First-principles data

Task: estimate the r2SCAN meta-GGA result for Zr₂MnIn in Pmma.
Answer: crystal binding energy relative to isolated atoms 4.45 eV/atom and ρ 7.07 g cm⁻³

Q: What does r2SCAN meta-GGA give for Y8PdZn2 in C2/m?
A: The crystal binding energy relative to isolated atoms is 3.90 eV/atom and the ρ is 5.28 g cm⁻³.

Task: estimate the r²SCAN+rVV10 result for LiCeI₄ in P2/m.
Answer: crystal binding energy relative to isolated atoms 3.46 eV/atom and ρ 4.68 g cm⁻³

Task: estimate the r²SCAN+rVV10 result for CsZnUSe₃ in Cmcm.
Answer: crystal binding energy relative to isolated atoms 4.13 eV/atom, ρ 5.97 g cm⁻³ and formation energy with SOC -1.346 eV/atom